Calculated properties

When the Cr_Ta defect (site 1 of 2) in SrTa4O11 in P6_322 (1 out of 8) is calculated with r2SCAN meta-GGA, the total spin magnetic moment of the cell is 1 μ_B and the highest spin moment of any atom is 1.057 μ_B.

We ran r²SCAN+rVV10 on FeMn3Al2 in P4/mmm and found that its density of states N(E) averaged over approximately E_F ± 0.4 eV is 0.575 states/eV per atom, its spin polarization near the Fermi level is -29.71 % and its highest spin moment of any atom is 3.292 μ_B.

We ran SCAN+rVV10 on wolframite-type FeMoO4 and found that its density of states N(E) averaged over approximately E_F ± 0.4 eV is 0.423 states/eV per atom, its spin polarization near the Fermi level is -99.61 % and its highest spin moment of any atom is 3.815 μ_B.

We ran r2SCAN meta-GGA on Sc2Pd4GeSi in Amm2 and found that its elastic constant C11 is 285 GPa, its elastic constant C12 is 113 GPa, its elastic constant C13 is 75.8 GPa, its elastic constant C22 is 173 GPa, its elastic constant C23 is 140 GPa and its elastic constant C33 is 209 GPa.

We ran r²SCAN+rVV10 on TaIrSi in F-43m and found that its calculated band gap E_g is 0.99 eV.

When the Ge_As defect in MgAs2 in I4_122 is calculated with r²SCAN, against HSE06's band edges, the donor level below the CBM is 1.11 eV, the trap depth of the deepest defect level, relative to the nearest band edge is 0.63 eV, the acceptor level position above E_v is 0.63 eV, the classical capture barrier is 0.19 eV and the photon energy at the acceptor emission maximum is 0.51 eV.

We ran r2SCAN meta-GGA on CaRh2Ga in P6_3/mmc and found that its lightness in the CIE L*a*b* color space is 83, its redness (a*) is -2, its yellowness (b*) is 6 and its CIELAB chroma is 6.

We ran r²SCAN with HSE06 band edges on the Ni_Al defect in Al2AsP in P-4m2 and found that its emission linewidth at room temperature for electron capture by the 0 charge state is 0.27 eV.

When Ag3CoF6 in P2_1/c is calculated with r²SCAN+U, the elastic constant C11 is 76.0 GPa, the elastic constant C12 is 72.2 GPa, the elastic constant C13 is 59.1 GPa, the elastic constant C22 is 88.6 GPa, the elastic constant C23 is 66.7 GPa and the elastic constant C33 is 82.0 GPa.

We ran HSE06 hybrid DFT on Rb3Ho2YS6 in C2/m (remark: 4f levels left out) and found that its calculated band gap E_g is 3.23 eV.

We ran r²SCAN+rVV10 shifted to the HSE06 gap on GaSbO3 in R-3 and found that its long-wavelength refractive index is 1.98, its electronic contribution to the dielectric constant is 3.92, its n at 589 nm is 2.04, its Δn (long-wavelength limit) is 0.112, its birefringence at 589 nm is 0.125 and its V_d is 24.

We ran r²SCAN+rVV10 on Na2GeSe3 in P2_1/c and found that its elastic constant C11 is 33.7 GPa, its elastic constant C12 is 6.9 GPa, its elastic constant C13 is 13.6 GPa, its elastic constant C22 is 39.0 GPa, its elastic constant C23 is 12.8 GPa and its elastic constant C33 is 41.5 GPa.

We ran WC on Sr2RhCdN in P4/mmm (+2% uniaxial strain along [001]) and found that its density of states N(E) averaged over approximately E_F ± 0.2 eV is 0.431 states/eV per atom.

When ZnTe in P4/nmm is calculated with r²SCAN+D4, the ρ is 5.72 g/cm3 and the signed distance to the hull of all other phases (positive above) is 146 meV atom⁻¹. Measurements on ZnTe (F-43m) find a density of 5.636 g/cm³ (300 K).

When C10H14CrN2NaO8 in C2/c is calculated with HSE06 hybrid DFT, the calculated band gap E_g is 5.48 eV.

We ran r²SCAN+rVV10 with HSE06 band edges on the Ho_Te defect in ZnMoTeO6 in P2_12_12 (under the most favorable growth conditions for the defect) and found that its defect formation energy of the 0 charge state for E_F at the valence band edge is 2.54 eV and its defect formation energy of the -1 charge state for E_F at the valence band edge is 3.91 eV.